La2Pt3AuAs4 in P-4m2
functional: r2SCAN meta-GGA
calculated energy band gap: 0.00 eV

manganic fluoride in P321, trigonal
functional: r²SCAN+SOC
spin magnetization μ₀M: 0.99 T

La<sub>2</sub>CoB<sub>10</sub> in Pbam, orthorhombic
functional: r2SCAN meta-GGA
compression modulus: 189 GPa

CuGa<sub>2</sub>AsTe<sub>2</sub> in I-4m2, tetragonal, Cu<sub>Ga</sub> center, in the growth that favours it most
functional: r²SCAN+rVV10 with HSE06 band edges
remark: further charges may be stable
formation energy (charge 0, Fermi level at VBM): 0.68 eV
formation energy (charge -1, Fermi level at VBM): 0.75 eV
formation energy (charge -2, Fermi level at VBM): 1.09 eV

TiW<sub>7</sub> in P4/mmm, tetragonal, (113) surface plane
functional: r2SCAN meta-GGA
work function Φ: 4.42 eV

V (110) on Ti<sub>2</sub>N (110) (anti-rutile type)
functional: r²SCAN+rVV10
separation work: 4.15 J m-2
interfacial work of adhesion (bounded above by 2γ of the metal): 4.15 J m-2
wetting angle θ: 65 degrees
interfacial distance: 1.21 Å

Sc2LiCuO4 in R-3m, 1 + 1 superlattice
functional: GGA-PBEsol
cell volume per atom: 12.5 Å^3/atom

Zn<sub>4</sub>MnS<sub>5</sub> in P3m1, trigonal
functional: r²SCAN and HSE06
highest LO frequency of the IR-active modes: 349 1/cm

InAl<sub>3</sub>As<sub>4</sub> in P-4m2, tetragonal, Ge<sub>As</sub> center (site 1 of 5), 6.25% Ge
functional: r2SCAN meta-GGA
unit-cell edge length a: 4.062 Å
unit cell dimension c: 23.47 Å
mean distance between the dopant and its 4 nearest neighbours: 2.605 Å
relative change in volume per atom: 0.073 %

NiPdAs in P-62m, hexagonal, (10-10) surface plane, terminated by Pd over As
functional: r2SCAN meta-GGA
vertical relaxation of surface palladium (negative towards the centre of the slab): -0.24 Å

Au3Cu in Pm-3m, -1% biaxial strain in the (111) plane
functional: r2SCAN meta-GGA
mean in-plane stress σ<sub>∥</sub> (positive = tensile): -1.565 GPa

Zr<sub>4</sub>MnIr<sub>3</sub> in I4/mmm, tetragonal
functional: r²SCAN+SOC
orbital moment of Mn for a-axis magnetisation: 0.029 Bohr magnetons

Si<sub>13.8</sub>Al<sub>12.3</sub>La<sub>11.2</sub>O<sub>62.8</sub> glass
functional: r²SCAN+rVV10
remark: a learned potential made the glass; this method failed its lab check; its conductivities tend to be low
Allen–Feldman thermal conductivity κ<sub>AF</sub> at T = 600 K: 0.851 W m-1 K-1

Hf<sub>6</sub>RuSn<sub>2</sub> in P-62m, hexagonal
functional: r2SCAN meta-GGA
product of resistivity and electron mean free path along the least favourable axis: 39.4 ×10⁻¹⁶ Ω m²

ZrVSi in I4/mmm, tetragonal
functional: r2SCAN meta-GGA
avg. Im ε<sub>inter</sub> for λ from 800 to 2500 nm: 32

minrecordite CaZn(CO<sub>3</sub>)<sub>2</sub>
functional: r2SCAN meta-GGA
root-mean-square displacement of Ca along one axis at 0 K: 0.049 Å
root-mean-square displacement of Zn along one axis at 0 K: 0.043 Å
root-mean-square displacement of C along one axis at 0 K: 0.051 Å
root-mean-square displacement of O along one axis at 0 K: 0.061 Å

Hf2BN in Cmcm
functional: r2SCAN meta-GGA
cell volume per atom: 12.3 Å^3/atom

Sr2Pd12P7 in P-3
functional: r2SCAN meta-GGA
Sr 4d partial density of states at the Fermi level per eV per Sr atom: 0.40
Pd 4d partial density of states at the Fermi level per eV per Pd atom: 0.44
P 3p partial density of states at the Fermi level per eV per P atom: 0.59

SrPbSe<sub>2</sub> in R-3m, rhombohedral
functional: GGA-PBEsol
calculated E<sub>g</sub> (direct): 1.369 eV

Pd2PtTe6 in C2/m
functional: r²SCAN+rVV10
Pd 4d orbital occupancy per atom: 9.1
centroid of the occupied Pd 4d PDOS (E<sub>F</sub> = 0): -4.01 eV
Pt 5d orbital occupancy per atom: 8.8
centroid of the occupied Pt 5d PDOS (E<sub>F</sub> = 0): -4.25 eV
Te 5s orbital occupancy per atom: 1.9
centroid of the occupied Te 5s PDOS (E<sub>F</sub> = 0): -11.63 eV

HfTiMnRh in P4mm, tetragonal
functional: r2SCAN meta-GGA
ε<sub>2</sub> at 0.5 eV excluding the intraband (Drude) term: 84
ε<sub>2</sub> at 0.75 eV excluding the intraband (Drude) term: 56
ε<sub>2</sub> at 1 eV excluding the intraband (Drude) term: 40
ε<sub>2</sub> at 1.25 eV excluding the intraband (Drude) term: 31
ε<sub>2</sub> at 1.5 eV excluding the intraband (Drude) term: 27
ε<sub>2</sub> at 2 eV excluding the intraband (Drude) term: 23

Rb<sub>4</sub>CaMn<sub>3</sub>F<sub>12</sub> in Im-3m, cubic
functional: r²SCAN+U
Rb 4p orbital occupancy per atom: 6.0
VBM-referenced center of mass of the occupied Rb 4p partial DOS: -9.72 eV
Mn 3d orbital occupancy per atom: 5.1
VBM-referenced center of mass of the occupied Mn 3d partial DOS: -1.70 eV
F 2p orbital occupancy per atom: 5.8
VBM-referenced center of mass of the occupied F 2p partial DOS: -4.00 eV

NiIrGe<sub>2</sub> in Pmn2<sub>1</sub>, orthorhombic, (111) surface plane, no spin
functional: r2SCAN meta-GGA
E<sub>surf</sub>: 1.70 J m-2

Sr<sub>4</sub>AlGe<sub>3</sub> in Pmm2, orthorhombic
functional: r2SCAN meta-GGA
λ at the reflectance dip: 410 nm
reflectivity at the dip: 40 %

Zn<sub>2</sub>InPN<sub>4</sub> in Pmn2<sub>1</sub>, orthorhombic
functional: r2SCAN meta-GGA
net magnetic moment μ: 0.00 μB/atom

La<sub>2</sub>Ni<sub>2</sub>ZnGa<sub>3</sub> in Cmmm, orthorhombic
functional: r2SCAN meta-GGA
absorption cross section per unit volume of a small sphere in water from 400 to 700 nm: 20 μm²/μm³
absorption cross section per unit volume of a small sphere in water from 700 to 1350 nm: 6.5 μm²/μm³

CaHgO2 in R-3m, electrons
functional: HSE06+SOC
maximum PF/τ at 300 K: 20 ×10¹⁰ W/(m K² s)
maximum PF/τ at 600 K: 48 ×10¹⁰ W/(m K² s)
maximum PF/τ at 900 K: 76 ×10¹⁰ W/(m K² s)

Fe<sub>2</sub>CoPd<sub>5</sub> in Pbam, orthorhombic
functional: r2SCAN meta-GGA
nearest-neighbour Fe–Pd distance: 2.61 Å
nearest-neighbour Co–Pd distance: 2.64 Å

a-Sc<sub>0.7</sub>Zr<sub>0.3</sub>O<sub>1.65</sub> deposited on GaN
functional: r²SCAN with hybrid band edges
remark: a learned potential made the glass
E<sub>v</sub>(semiconductor) - E<sub>v</sub>(insulator): 1.087 eV

TaMnCoRu in F-43m, cubic
functional: r²SCAN+SOC
orbital moment of Ta for a-axis magnetisation: 0.005 Bohr magnetons
orbital moment of Mn for a-axis magnetisation: 0.016 Bohr magnetons
orbital moment of Co for a-axis magnetisation: 0.056 Bohr magnetons
orbital moment of Ru for a-axis magnetisation: -0.004 Bohr magnetons

CuAgRb2Te2 in No. 187
functional: vdW-DF-cx
cell volume per atom: 31.6 Å^3/atom

La2Fe2Ni15 in R-3m
functional: r2SCAN meta-GGA
local magnetic moment on La: -0.12 Bohr magnetons
local magnetic moment on Fe: 3.01 Bohr magnetons